{"compound": "GeO2", "space_group": "Ama2", "system": "T/K = 600", "method": "r2SCAN", "constant-volume heat capacity [MJ/(m³ K)]": 2.26}
{"compound": "gillespite-type CaCrSi4O10", "system": "T/K = 300", "method": "r2SCAN+U", "constant-volume heat capacity [MJ/(m³ K)]": 2.07}
{"compound": "RaPbSi2O6", "space_group": "Cmcm", "system": "T/K = 300", "method": "r2SCAN", "constant-volume heat capacity [MJ/(m³ K)]": 1.82}
{"compound": "wadeite-type K2TiSi3O9", "system": "T/K = 300", "method": "r2SCAN", "constant-volume heat capacity [MJ/(m³ K)]": 2.14, "cubic force at classical thermal amplitudes (% of harmonic)": 14}
{"compound": "YPdF6", "space_group": "P-1", "system": "T/K = 300", "method": "r2SCAN", "constant-volume heat capacity [MJ/(m³ K)]": 2.41}
{"compound": "sodalite-type Cd4Al6O12S", "system": "T/K = 300", "method": "r2SCAN", "constant-volume heat capacity [MJ/(m³ K)]": 1.96, "cubic force at classical thermal amplitudes (% of harmonic)": 16}
{"compound": "CaAgVO4", "space_group": "Pnma", "system": "T/K = 300", "method": "r2SCAN", "constant-volume heat capacity [MJ/(m³ K)]": 2.35}